Calculated properties

PBEsol run on CrB-type CaSi (Cmcm) finished: cell volume (Z = 4) = 184.1 Å³, volume per atom = 23.02 Å³
PBEsol run on intermetallic Ti₃Ru₄Ir₂Al₃ (P3̄m1) finished: unit-cell volume = 164.7 Å³, number of atoms in the cell = 12
HSE06 run on LiY2RuO6 (C2/m) finished: volume of the conventional unit cell = 227.7 Å³, number of atoms in the cell = 20, volume per atom = 11.39 Å³
PBE+U run on KAg₂MnO₃ (potassium silver manganese oxide) (Pnma) finished: unit-cell volume = 444.6 Å³, number of atoms in the cell = 28
r²SCAN+D3 run on K2S (Fm-3m) finished: volume of the unit cell = 396.0 Å³, number of atoms in the cell = 12, volume per atom = 33.00 Å³
SevenNet-l3i5 (machine-learned potential) run on perovskite-type YRh₃B (Pm3̄m) finished: cell volume (Z = 1) = 74.89 Å³, volume per atom = 14.98 Å³
PBEsol run on intermetallic Fe₆CoNi₅ (P4/mmm) finished: volume of the conventional unit cell = 129.2 Å³, number of atoms in the cell = 12, volume per atom = 10.77 Å³
r²SCAN run on α-Si₃N₄ finished: unit cell volume = 292.6 Å³, number of formula units Z = 4
PET-OMat-S (machine-learned potential) run on intermetallic TiSn (P3̄m1) finished: volume of the unit cell = 97.98 Å³, number of formula units Z = 2, volume per atom = 24.49 Å³
PET-MAD-S 1.6 (machine-learned potential) run on V2Rh2In (I4/mmm) finished: unit cell volume (Z = 2) = 147.4 Å³
r²SCAN run on intermetallic Mg₂YCu₂ (I4/mmm) finished: unit-cell volume (Z = 2) = 194.6 Å³, volume per atom = 19.46 Å³
MACE-MPA-0 (machine-learned potential) run on Ba₃Zr₂TiO₉ (barium zirconium titanium oxide) (P4/mmm) finished: unit cell volume = 220.4 Å³, number of atoms in the cell = 15, volume per atom = 14.69 Å³
r²SCAN+D4 run on Nb₂S (niobium sulfide) (Cmcm) finished: volume of the conventional unit cell = 199.9 Å³, number of formula units Z = 4
r²SCANh run on KCuSe (potassium copper selenide) (P6₃/mmc) finished: cell volume = 144.4 Å³, number of formula units Z = 2
r²SCAN run on Ti₂CrCN₂ (Immm) finished: unit cell volume = 113.6 Å³, number of atoms in the cell = 12, volume per atom = 9.469 Å³
PBE run on ReP2 (P63/mmc) finished: cell volume V = 95.45 Å³, number of atoms in the cell = 6
r²SCAN run on CaCO₃ (P2₁/c) finished: unit cell volume (Z = 4) = 195.0 Å³
r²SCAN run on intermetallic K₂Pd₃Ga (P6₃/mmc) finished: volume of the unit cell = 243.7 Å³, number of formula units Z = 2
PBE+D3(BJ) run on TaSTe (P6̄m2) finished: cell volume = 129.1 Å³, number of atoms in the cell = 6, volume per atom = 21.52 Å³
PBEsol run on KHg4BiAs2 (P4mm) finished: unit cell volume = 217.0 Å³, number of formula units Z = 1, volume per atom = 27.12 Å³
r²SCAN run on CoAs (P63/mmc) finished: conventional cell volume = 53.80 Å³, number of atoms in the cell = 4
r²SCAN run on Cs₂K₂ZnIn₂As₄ (Pccm) finished: volume of the conventional unit cell = 725.3 Å³, number of formula units Z = 2
PET-MAD-S 1.6 (machine-learned potential) run on TaAl5 (P4/mmm) finished: volume of the unit cell = 96.98 Å³, number of atoms in the cell = 6, volume per atom = 16.16 Å³
PET-MAD-S 1.6 (machine-learned potential) run on HfV3O6 (R-3) finished: cell volume (hexagonal axes, 60 atoms) = 724.3 Å³